- Mg1 Pb3 S4 in P4/mmm: r2SCAN cell volume (8 atoms) 199.0 Å³, volume per atom 24.88 Å³
- As2 Ga1 In3 P2 in Pmm2: PBEsol cell volume (8 atoms) 202.4 Å³
- SnSi3Ge4 in P-43m: PET-OMat-S (machine-learned potential) cell volume (8 atoms) 189.8 Å³
- La1 Rh1 Sr8 in R-3m: r2SCAN cell volume (hexagonal axes, 60 atoms) 3110 Å³